DFT results

r2SCAN run on DyTa₇O₁₉ (space group P-6c2, no. 188) finished: minimum Ta–O interatomic distance = 1.91 angstrom, minimum Dy–O interatomic distance = 2.38 angstrom
SevenNet-0 (machine-learned potential) run on BaIrRhO₆ (space group P312, no. 149) (remark: without LO-TO splitting) finished: highest Γ-point phonon frequency = 592 cm⁻¹
r2SCAN run on ScZr₃Al₈ (space group P3m1, no. 156) finished: ε2 at 3 eV excluding the intraband (Drude) term = 19, ε2 at 5 eV excluding the intraband (Drude) term = 11
r2SCAN+U run on MnHfSnO6 (space group P42nm) finished: convex hull distance ΔE_hull = 72 meV per atom, density = 7.32 g/cm³, SOC-corrected formation energy = -2.497 eV/atom
GW (G₀W₀@r2SCAN) run on Cd₂Zn₂Te₃Se (space group C2, no. 5) finished: computed minimum direct band gap = 1.98 eV, Z factor at the valence band edge = 0.78, Z(CBM) = 0.80, computed electronic band gap Eg with SOC included = 1.77 eV, computed SOC-corrected minimum direct gap = 1.77 eV
vdW-DF2 run on sulvanite Cu₃VS₄ (space group P-43m, no. 215) finished: heat of formation = -0.66 eV/atom
r2SCAN with HSE06 band edges run on K₅Y₂Si₄O₁₃F (space group P2₁/m, no. 11), O_F, Δμ at the growth limit of lowest defect ΔHf (remark: further charges may be stable) finished: ΔEf(q = 0) with the Fermi energy at the VBM = 1.71 eV, ΔEf(q = -1) with the Fermi energy at the VBM = 3.36 eV
PBEsol run on ZnCrF₆ (space group R-3, no. 148) finished: largest local magnetic moment (spin contribution) = 1.712 Bohr magnetons
r2SCAN+rVV10 run on C₁₀H₁₀N₈Ni(110) slab (space group P-1, no. 2), H-terminated, with a half layer of C₆H₄N₆, C, HN, C, H, Ni, H, N, CHN, H, CH, C₃HN₂, C₃HN₂, CH, H, CHN, N, H, Ni, H, C, HN, C, H, C₆H₄N₆, H, C and N beneath finished: computed Eg,surf = 1.70 eV
r2SCAN run on Pd₆Al (space group R-3m, no. 166) finished: resistivity–mean free path product along the worst axis = 12.7 ×10⁻¹⁶ Ω m²
r2SCAN run on Ti5Mo4Pd (space group P4/mmm) finished: zz component of the Pd electric-field-gradient tensor in its principal axis system = -8.51 ×10²¹ V/m², EFG asymmetry parameter η at the Pd site = 0.00, size of the Pd NMR quadrupolar coupling CQ = 136 MHz, Pd NQR frequency ν_NQR (highest line) = 40.7 MHz
r2SCAN run on CrNiRh (space group Imm2) finished: size of the Ni NMR quadrupolar coupling CQ = 3.33 MHz, Ni NQR frequency ν_NQR (highest line) = 1.73 MHz, zz component of the Rh electric-field-gradient tensor in its principal axis system = 3.71 ×10²¹ V/m², EFG asymmetry parameter η at the Rh site = 0.59